[r2SCAN+rVV10] RbPaO3 [Pm-3m], (110) surface: specific surface energy = 1.22 J/m^2
[r2SCAN+rVV10] beta-plumbous oxide, (1 0 0) facet, top layer Pb, then O: specific surface energy = 0.19 J/m^2
[PET-OMat-S (machine-learned potential)] Sc6C2Bi3 [#139], (1 0 1) facet, 13.0 Å thick film: specific surface energy = 0.81 J/m^2
[DFT (r2SCAN)] Bi3RhZrIr3O14 [#166], (10-11) facet: specific surface energy = 1.12 J/m^2
[DFT (r2SCAN)] Cu3Au-type Pt3Ge, (2 1 0) facet (remark: perhaps lowered by a distortion): specific surface energy = 1.18 J/m^2
[PET-OMat-S (machine-learned potential)] Pu2TaRh9 [#164], (0001) facet, 13.6 Å thick film: specific surface energy = 1.58 J/m^2
[DFT (r2SCAN)] ordered Cd0.5Zn0.5As2 [#14], (1 1 0) facet: specific surface energy = 0.40 J/m^2
[DFT (r2SCAN)] Cs2Ca3(SO4)4 [#14], (1 0 0) facet, top layer O, then SO2: specific surface energy = 0.38 J/m^2
[DFT (r2SCAN)] PdPt31S32 [#71], (1 0 3) facet (remark: may be polar): specific surface energy = 1.09 J/m^2
[DFT (r2SCAN)] CuAl2PN4 [#31], (2 3 0) facet: specific surface energy = 1.97 J/m^2
[DFT (r2SCAN)] Mn3Pt5 [Cmmm], (111) surface: specific surface energy = 2.04 J/m^2
[DFT (r2SCAN)] Li4Sr2CaGe2N6 [#8], (2 0 -1) facet: specific surface energy = 0.63 J/m^2